| formula | space group | experimental value | method | result |
|---|---|---|---|---|
| CaCu3(P2O7)2 | P21/c | - | r2SCAN+U | energy above hull 27 meV/atom; density 3.90 g/cm³ |
| BaCuSi4O10 | P4/ncc | density = 3.52 g/cm³ (effenbergerite, X-ray density) | r2SCAN+U | energy above hull 3 meV/atom; density 3.47 g/cm³ |
| Sr8CaP6 | R-3 | - | r2SCAN+rVV10 | energy above hull 37 meV/atom; cohesive energy 3.85 eV/atom; density 3.45 g/cm³ |
| NaTlCa2O4 | Imma | - | r²SCAN | energy above hull 28 meV/atom; cohesive energy 4.52 eV/atom; density 5.72 g/cm³; formation energy with spin-orbit coupling -2.176 eV/atom |
| RbScVBr6 | P-31c | - | r2SCAN+U+rVV10 | energy above hull 35 meV/atom; density 3.60 g/cm³ |
| Ac2PaPuN6 | P21/c | - | r²SCAN | energy above hull 0.0 meV/atom; cohesive energy 6.00 eV/atom; density 10.63 g/cm³; formation energy with spin-orbit coupling -1.525 eV/atom |
| C15H14InNOS | P-1 | - | r2SCAN+rVV10 | energy above hull 206 meV/atom; cohesive energy 4.98 eV/atom; density 1.86 g/cm³ |
| BaAuScSe3 | Cmcm | - | r2SCAN+rVV10 | energy above hull 65 meV/atom; cohesive energy 4.66 eV/atom; density 6.83 g/cm³; formation energy with spin-orbit coupling -1.597 eV/atom |
| C14H8Cl2 | P-1 | - | r2SCAN+rVV10 | energy above hull 172 meV/atom; cohesive energy 5.40 eV/atom; density 1.64 g/cm³ |
| Sr2PbNiO5 | Cmc21 | - | r2SCAN+U | energy above hull 98 meV/atom; density 6.71 g/cm³; formation energy with spin-orbit coupling -1.982 eV/atom |
| C5H2Cl2N4 | P212121 | - | r2SCAN+rVV10 | energy above hull 179 meV/atom; cohesive energy 5.04 eV/atom; density 1.84 g/cm³ |
| CsWH2Cl8 | P-1 | - | r2SCAN+U+rVV10 | energy above hull 5 meV/atom; density 3.37 g/cm³ |
| C8H3ClO3 | P-1 | - | r2SCAN+rVV10 | energy above hull 249 meV/atom; cohesive energy 5.59 eV/atom; density 1.72 g/cm³ |
| K6Br5F | C2/m | - | r2SCAN+rVV10 | energy above hull 46 meV/atom; cohesive energy 3.25 eV/atom; density 2.83 g/cm³ |
| AgFeCr4Se8 | F-43m | - | r²SCAN | energy above hull 0.0 meV/atom; cohesive energy 3.68 eV/atom; density 5.60 g/cm³ |
| Sr3In2P4 | Pnnm | density = 4.28 g/cm³ (orthorhombic, X-ray density) | r2SCAN+rVV10 | energy above hull 0.0 meV/atom; cohesive energy 3.84 eV/atom; density 4.27 g/cm³ |
| Cs3Cu2O4 | Cmcm | - | r²SCAN | energy above hull 9 meV/atom; cohesive energy 3.52 eV/atom; density 5.36 g/cm³ |
| RbLi2ScCl6 | R-3 | - | r2SCAN+rVV10 | energy above hull 23 meV/atom; cohesive energy 3.95 eV/atom; density 2.21 g/cm³ |
| Na2PbNpCl8 | P2/m | - | r2SCAN+rVV10 | energy above hull 65 meV/atom; cohesive energy 3.67 eV/atom; density 3.76 g/cm³; formation energy with spin-orbit coupling -1.931 eV/atom |
| MnH2Br6 | C2/c | - | r2SCAN+U+rVV10 | energy above hull 114 meV/atom; density 3.87 g/cm³ |
| MnZrO3 | R-3 | - | r2SCAN+U | energy above hull 40 meV/atom; density 5.23 g/cm³ |
| Sc3TiO6 | P-1 | - | r2SCAN+U | energy above hull 4 meV/atom; density 3.96 g/cm³ |
| Fr2MnTe2 | Ibam | - | r2SCAN+rVV10 | energy above hull 0.0 meV/atom; density 5.66 g/cm³; formation energy with spin-orbit coupling -1.062 eV/atom |
| trigonal Se | P3121 | cohesive energy = 227.07 kJ/mol (enthalpy of atomisation), density = 4.792 g/cm³ (hexagonal-rhombohedral, 293 K) | r2SCAN+rVV10 | energy above hull 0.0 meV/atom; cohesive energy 2.70 eV/atom; density 4.88 g/cm³ |